SO2 [Aea2], at 1 GPa by DFT (LDA) => electron band mass 1.51 mₑ
SiGe(110) [F-43m] with a Pt3Ge(112) [I4/mcm] overlayer by r²SCAN+rVV10 (remark: this method failed a lab check: work of separation) => interface separation energy 3.14 J/m2
HfZrTi [P-6m2] by DFT-r2SCAN => magnetic moment on the hafnium atom -0.06 μ_B, magnetic moment on the zirconium atom -0.11 μ_B, magnetic moment on the titanium atom 0.34 μ_B
Ba8Ni6N7 [C2/c] by r²SCAN shifted to the HSE06 gap => computed absorption onset relative to the band gap 0.00 eV, direct absorption onset at α = 10 μm⁻¹ 0.81 eV, ideal solar cell efficiency for a 0.5 μm thick absorber with direct absorption only 25.7 %